CoPt3Al2 [#8] was studied in DFT (PBEsol), where its volume of the conventional unit cell (Z = 2) equals 165.5 Å³.
InGaSe2 [#140] was studied in PET-OMAD-S (machine-learned potential), where its volume of the conventional unit cell (16 atoms) equals 393.7 Å³.
Within r2SCAN meta-GGA, Fe2Al9 [#14] is found to have a volume of the conventional unit cell of 328.6 Å³ and a number of formula units Z of 2.
Within DFT (PBEsol), AgSbS2 [R3m] is found to have a volume of the conventional unit cell (hexagonal axes) of 296.7 Å³ and a number of formula units Z of 3.
Ba2CdSeO6 [Fm-3m] was studied in DFT (PBEsol), where its volume of the conventional unit cell (40 atoms) equals 541.8 Å³ and its volume per atom equals 13.55 Å³.
Within HSE06 hybrid DFT, PtPd2Al [#69] is found to have a volume of the conventional unit cell of 467.3 Å³ and a number of formula units Z of 8.
V6WPd [Pmmm] was studied in r²SCAN+rVV10, where its volume of the conventional unit cell equals 108.6 Å³ and its number of formula units Z equals 1.
IrRh [#187] was studied in mBEEF, where its volume of the conventional unit cell equals 27.07 Å³, its number of atoms in the cell equals 2 and its volume per atom equals 13.53 Å³.
Au2AsPO8 [#5] was studied in DFT (PBE), where its volume of the conventional unit cell (Z = 2) equals 383.9 Å³.
Within r²SCAN+rVV10, Ge2ON2 [#36] is found to have a volume of the conventional unit cell (Z = 4) of 272.2 Å³.
Within DFT (PBEsol), In4YSc3N8 [#156] is found to have a volume of the conventional unit cell (Z = 1) of 242.4 Å³.
Pt3Ti2CuAl6 [#65] was studied in r2SCAN meta-GGA, where its volume of the conventional unit cell (Z = 2) equals 350.9 Å³.
Cs3Bi2I6Cl3 [#164] was studied in HSE06 hybrid DFT, where its volume of the conventional unit cell (Z = 1) equals 621.5 Å³.
Within DFT (PBE), Lu2Hf2O7 [Cm] is found to have a volume of the conventional unit cell (Z = 2) of 280.3 Å³.
Within TM, SrAuPdSi2 [I-4m2] is found to have a volume of the conventional unit cell (Z = 2) of 186.6 Å³.
W2O3I4 [#12] was studied in r²SCAN+rVV10, where its volume of the conventional unit cell (Z = 4) equals 923.8 Å³.
Within r²SCAN+rVV10, Rb2NaLuCl6 [Fm-3m] is found to have a volume of the conventional unit cell (Z = 4) of 1138 Å³.
Within DFT (PBEsol), YScCu2Si2 [#44] is found to have a volume of the conventional unit cell (24 atoms) of 402.9 Å³.
Within DFT-LDA, SrZrP2O8 [P-3m1] is found to have a volume of the conventional unit cell of 161.1 Å³ and a number of formula units Z of 1.
HfTa2VO8 [#21] was studied in MACE-MPA-0 (machine-learned potential), where its volume of the conventional unit cell (Z = 2) equals 323.5 Å³.
Within MS-PBEl, HfNb2Si2C5 [P3m1] is found to have a volume of the conventional unit cell (Z = 1) of 130.0 Å³.
Within r²SCAN+rVV10+SOC, In2S2Se [#166] is found to have a volume of the conventional unit cell (hexagonal axes, 15 atoms) of 349.9 Å³.
Within DFT (PBE), RbNbMo2S3 [#11] is found to have a volume of the conventional unit cell of 335.6 Å³ and a number of formula units Z of 2.
Within r2SCAN meta-GGA, InSn2Cl5 [#140] is found to have a volume of the conventional unit cell (32 atoms) of 910.7 Å³ and a volume per atom of 28.46 Å³.
Within EAM (force field), A15 W is found to have a volume of the conventional unit cell (8 atoms) of 122.0 Å³.
Within optB88-vdW, HfZrO2 [#150] is found to have a volume of the conventional unit cell of 153.0 Å³ and a number of atoms in the cell of 12.
SrN3Cl [#11] was studied in DFT (PBEsol), where its volume of the conventional unit cell (10 atoms) equals 164.9 Å³ and its volume per atom equals 16.49 Å³.
BaHfTe3 [#62] was studied in r²SCAN+rVV10, where its volume of the conventional unit cell (Z = 4) equals 665.2 Å³ and its volume per atom equals 33.26 Å³.
Within revPBE, CuZnO2 [#115] is found to have a volume of the conventional unit cell (4 atoms) of 49.68 Å³.
Within DFT (PBEsol), Th3As4 [#166] is found to have a volume of the conventional unit cell (hexagonal axes) of 548.8 Å³, a number of formula units Z of 3 and a volume per atom of 26.13 Å³.
RbMnP3O9 [Pnma] was studied in r²SCAN+U, where its volume of the conventional unit cell equals 852.3 Å³ and its number of formula units Z equals 4.
C13H18O2 [#2] was studied in r²SCAN+rVV10, where its volume of the conventional unit cell (66 atoms) equals 516.8 Å³ and its volume per atom equals 7.830 Å³.